Calculated properties

With r2SCAN, we obtain for MgCoRhSi (magnesium cobalt rhodium silicide) (F-43m) a formation energy relative to the convex hull of 73 meV/atom, a cohesive energy per atom of 4.62 eV/atom, a N(E_F) of 0.26 per eV per atom, a Sommerfeld constant without mass enhancement of 2.48 mJ/(mol K²) and a ρ_calc of 7.15 g/cc.

With r2SCAN, we obtain for LaNiRhGaAs (P4/nmm) a formation energy relative to the convex hull of 121 meV/atom, a cohesive energy per atom of 4.86 eV/atom, a N(E_F) of 0.80 per eV per atom, a Sommerfeld constant without mass enhancement of 9.45 mJ/(mol K²) and a ρ_calc of 8.25 g/cc.

With r²SCAN, harmonic, we obtain for Hf4N5 (hafnium nitride) (I4/m) an edge wavenumber ratio ν_high/ν_low for the first gap in the r2SCAN lattice vibration spectrum (1 in the absence of a gap) of 1.4, a zero-point vibrational energy (ZPVE) from the r2SCAN meta-GGA of 63.7 meV/atom and a vib. entropy (298 K, r2SCAN) of 190.8 J/(mol K).

With PBEsol+DMFT, we obtain for intermetallic Li4Co (I4/m) a Sommerfeld constant of 35.045 mJ/(mol K²).

Calculations on Ca3Ni2Si4 (calcium nickel silicide) (C2/m) with r2SCAN yield a formation energy relative to the convex hull of 68 meV/atom, a cohesive energy per atom of 4.37 eV/atom, a N(E_F) of 0.44 per eV per atom, a Sommerfeld constant without mass enhancement of 9.27 mJ/(mol K²) and a ρ_calc of 3.41 g/cc.

With r²SCAN, harmonic, we obtain for Sr3Ta6Si4O26 (P-62m) an edge wavenumber ratio ν_high/ν_low for the first gap in the r2SCAN lattice vibration spectrum (1 in the absence of a gap) of 1.09, a zero-point vibrational energy (ZPVE) from the r2SCAN meta-GGA of 75.6 meV/atom and a vib. entropy (298 K, r2SCAN) of 796 J/(mol K).

Calculations on intermetallic CrCo2Zn (Fm-3m) with PBEsol+DMFT yield a Sommerfeld constant of 64.36 mJ/(mol K²).

Calculations on a (10-10) film of CoSn (about 10 Å thick, with Pb for the outermost Sn) with PBEsol+DMFT yield a Sommerfeld constant of 7.274 mJ/(mol K²).

With r2SCAN, we obtain for YScO2(O2) (Cm) a vibrational contribution to the entropy at 50 K of 3.0 J/(mol K), a vibrational contribution to the entropy at 100 K of 18.0 J/(mol K), a vibrational contribution to the entropy at 200 K of 61.8 J/(mol K), a vibrational contribution to the entropy at 298 K of 102.6 J/(mol K), a vibrational contribution to the entropy at 600 K of 192.6 J/(mol K) and a vibrational contribution to the entropy at 1000 K of 265.2 J/(mol K).

Calculations on LaTiSn (P4/nmm) with r2SCAN yield a formation energy relative to the convex hull of 71 meV/atom, a cohesive energy per atom of 4.54 eV/atom, a N(E_F) of 0.61 per eV per atom, a Sommerfeld constant without mass enhancement of 4.35 mJ/(mol K²), a ρ_calc of 6.20 g/cc and a heat of formation with spin-orbit effects included of -0.589 eV/atom.

With r2SCAN, we obtain for Na2TiOS2 (P21/c) a vibrational contribution to the entropy at 50 K of 15.0 J/(mol K), a vibrational contribution to the entropy at 100 K of 54.0 J/(mol K), a vibrational contribution to the entropy at 200 K of 121.2 J/(mol K), a vibrational contribution to the entropy at 298 K of 170.4 J/(mol K), a vibrational contribution to the entropy at 600 K of 267.0 J/(mol K) and a vibrational contribution to the entropy at 1000 K of 341.4 J/(mol K).

Calculations on ScHf6N8 (scandium hafnium nitride) (Fm-3m) with r2SCAN yield a molar heat capacity at constant volume at 50 K of 51 J/(mol K), a molar heat capacity at constant volume at 100 K of 120 J/(mol K), a molar heat capacity at constant volume at 200 K of 225 J/(mol K), a molar heat capacity at constant volume at 298 K of 286 J/(mol K), a molar heat capacity at constant volume at 600 K of 348 J/(mol K) and a molar heat capacity at constant volume at 1000 K of 364 J/(mol K).

With PBEsol+DMFT, we obtain for Ti3N2 (titanium nitride) (R-3c) a Sommerfeld constant of 5.295 mJ/(mol K²).

Calculations on Mn3AuN (manganese gold nitride) (Pm-3m) with r2SCAN yield a vibrational contribution to the entropy at 50 K of 11.0 J/(mol K), a vibrational contribution to the entropy at 100 K of 40.5 J/(mol K), a vibrational contribution to the entropy at 200 K of 94.5 J/(mol K), a vibrational contribution to the entropy at 298 K of 135.0 J/(mol K), a vibrational contribution to the entropy at 600 K of 215.0 J/(mol K) and a vibrational contribution to the entropy at 1000 K of 277.0 J/(mol K).

Calculations on Ni3Sn4 (C2/m) with r2SCAN yield a vibrational contribution to the entropy at 50 K of 26.6 J/(mol K), a vibrational contribution to the entropy at 100 K of 91.0 J/(mol K), a vibrational contribution to the entropy at 200 K of 190.4 J/(mol K), a vibrational contribution to the entropy at 298 K of 255.5 J/(mol K), a vibrational contribution to the entropy at 600 K of 375.2 J/(mol K) and a vibrational contribution to the entropy at 1000 K of 463.4 J/(mol K). In the lab, Ni3Sn4 (C2/m) shows a standard entropy of 257.9 J/(mol K) (δ, 298 K).

Calculations on intermetallic Y3Mg3RhZn2 (P-62m) with r2SCAN yield a formation energy relative to the convex hull of 43 meV/atom, a cohesive energy per atom of 3.26 eV/atom, a N(E_F) of 1.14 per eV per atom, a Sommerfeld constant without mass enhancement of 24.12 mJ/(mol K²) and a ρ_calc of 4.76 g/cc.

Calculations on MgGa2SiN4 (I-42m) with r2SCAN yield a vibrational contribution to the entropy at 50 K of 3.2 J/(mol K), a vibrational contribution to the entropy at 100 K of 18.4 J/(mol K), a vibrational contribution to the entropy at 200 K of 62.4 J/(mol K), a vibrational contribution to the entropy at 298 K of 106.4 J/(mol K), a vibrational contribution to the entropy at 600 K of 215.2 J/(mol K) and a vibrational contribution to the entropy at 1000 K of 309.6 J/(mol K).

Calculations on amorphous 75.4In2O3-24.6ZnO (mol%) with r²SCAN+rVV10 (remark: a learned potential made the glass) yield a S_vib(300 K) of 2.75 k_B per atom and a zero-point vibrational energy of 58.8 meV/atom.

Calculations on Mn3Rh4Sn (I4/mmm) with r2SCAN yield a formation energy relative to the convex hull of 0.0 meV/atom, a cohesive energy per atom of 4.87 eV/atom, a N(E_F) of 0.47 per eV per atom, a Sommerfeld constant without mass enhancement of 8.88 mJ/(mol K²), a ρ_calc of 9.85 g/cc and a heat of formation with spin-orbit effects included of -0.525 eV/atom.

Calculations on intermetallic BaCoGa3 (Pm-3m) with r2SCAN yield a formation energy relative to the convex hull of 96 meV/atom, a cohesive energy per atom of 3.39 eV/atom, a N(E_F) of 0.22 per eV per atom, a Sommerfeld constant without mass enhancement of 2.55 mJ/(mol K²) and a ρ_calc of 6.56 g/cc.

Calculations on Ba4AmRu3O12 (barium americium ruthenium oxide) (C2/m) with r2SCAN yield a formation energy relative to the convex hull of 0.0 meV/atom, a cohesive energy per atom of 5.49 eV/atom, a N(E_F) of 0.19 per eV per atom, a Sommerfeld constant without mass enhancement of 8.8 mJ/(mol K²), a ρ_calc of 7.28 g/cc and a heat of formation with spin-orbit effects included of -2.335 eV/atom.

With PBEsol+DMFT, we obtain for intermetallic MnIr5 (Cmmm) a Sommerfeld constant of 27.378 mJ/(mol K²).

Calculations on intermetallic HfCoAl2 (Cmcm) with r2SCAN yield a formation energy relative to the convex hull of 20 meV/atom, a cohesive energy per atom of 5.08 eV/atom, a N(E_F) of 0.45 per eV per atom, a Sommerfeld constant without mass enhancement of 4.24 mJ/(mol K²), a ρ_calc of 7.93 g/cc and a heat of formation with spin-orbit effects included of -0.516 eV/atom.

Calculations on MnFeSi8 (manganese iron silicide) (Cmmm) with PBEsol+DMFT yield a Sommerfeld constant of 20.54 mJ/(mol K²).